VMoSi3Ge in Cm | vdW-DF2 | unit-cell volume (12 atoms): 176.3 Å³
HfTi2Nb2C2N3 in Imm2 | PET-OMat-S (machine-learned potential) | unit-cell volume (20 atoms): 217.7 Å³
AgRhO3 in Pmma | DFT (r2SCAN) | unit-cell volume: 116.3 Å³ | number of atoms in the cell: 10
CoNi2Sn4 in R-3m | DFT (r2SCAN) | unit-cell volume (hexagonal axes): 381.6 Å³ | number of atoms in the cell: 21
15R-ZnS in R3m | DFT-PBEsol | unit-cell volume (hexagonal axes, Z = 15): 576.7 Å³
Fe2Zn5 in P4/mbm | DFT (r2SCAN) | unit-cell volume (14 atoms): 194.0 Å³
weberite-type La3TaO7 in Cmcm | DFT-PBEsol | unit-cell volume (44 atoms): 645.3 Å³ | volume per atom: 14.67 Å³
Sn3Pb3Si2 in P3m1 | DFT-PBE | unit-cell volume (8 atoms): 277.6 Å³ | volume per atom: 34.70 Å³
Nb3VN4 in Pm-3m | DFT (r2SCAN) (remark: doubtful: the run may have ended in a false, metastable or unconverged electronic or spin state) | unit-cell volume (Z = 1): 84.23 Å³
V2PdNi in Cmmm | MACE-MPA-0 (machine-learned potential) | unit-cell volume: 105.0 Å³ | number of atoms in the cell: 8
Cd in Fm-3m | DFT-PBEsol | unit-cell volume (4 atoms): 83.79 Å³
YIrPtSi2 in P4/nmm | DFT (r2SCAN) | unit-cell volume: 167.7 Å³ | number of atoms in the cell: 10
Ag3AsSe4 in Pmn2_1 | r2SCAN+rVV10 | unit-cell volume (16 atoms): 394.2 Å³
HfSnO4 in P2/c | r2SCAN+U | unit-cell volume (Z = 2): 145.1 Å³
LaSc2N in R-3m | DFT-PBEsol | unit-cell volume (hexagonal axes, Z = 3): 239.0 Å³
ordered TiGe0.5Si1.5 in Amm2 | DFT-PBEsol | unit-cell volume (12 atoms): 172.6 Å³
Ir3Co4Ag in Cm | PET-OMat-S (machine-learned potential) | unit-cell volume (16 atoms): 211.7 Å³ | volume per atom: 13.23 Å³
AsBi3P2 in Cm | r2SCAN+D3(BJ)-ATM | unit-cell volume (Z = 2): 340.1 Å³ | volume per atom: 28.34 Å³
C11H14N2OS in P-1 | r2SCAN+rVV10 | unit-cell volume (Z = 2): 529.5 Å³
Ni3CuSn3 in Cm | r2SCAN+rVV10 | unit-cell volume: 225.2 Å³ | number of formula units Z: 2
GeSiBr in P63/mmc | rev-vdW-DF2 | unit-cell volume: 312.5 Å³ | number of atoms in the cell: 12 | volume per atom: 26.04 Å³
Au4SnGeSb2 in Imma | DFT-PBEsol | unit-cell volume: 692.5 Å³ | number of formula units Z: 4
TiAl2Ge in I4/mmm | DFT (r2SCAN) | unit-cell volume: 123.9 Å³ | number of atoms in the cell: 8
K2BeP2 in Pnma | r2SCAN+rVV10 | unit-cell volume: 452.8 Å³ | number of formula units Z: 4 | volume per atom: 22.64 Å³
La2NiCuGe2 in P-6m2 | MACE-MPA-0 (machine-learned potential) | unit-cell volume: 132.3 Å³ | number of atoms in the cell: 6 | volume per atom: 22.04 Å³
In4TeSeS2 in Pm | rev-vdW-DF2 | unit-cell volume: 239.1 Å³ | number of formula units Z: 1
Ta2O5 in Cmmm | PET-OMat-S+D3(BJ) (machine-learned potential) | unit-cell volume: 196.0 Å³ | number of atoms in the cell: 14
vulcanite (CuTe) | DFT-PBEsol | unit-cell volume (Z = 2): 88.08 Å³ | volume per atom: 22.02 Å³
CuPt-type Ga0.5In0.5As | DFT (r2SCAN) | unit-cell volume (hexagonal axes, 12 atoms): 307.3 Å³
KLiTeBr4Cl2 in C2 | hybrid DFT (HSE06) | unit-cell volume (Z = 2): 599.9 Å³
Nb2Co5NiAl4 in I4/mmm | DFT-PBEsol | unit-cell volume (24 atoms): 290.4 Å³
Mg5InSb4 in P-3m1 | MS2 | unit-cell volume: 267.6 Å³ | number of atoms in the cell: 10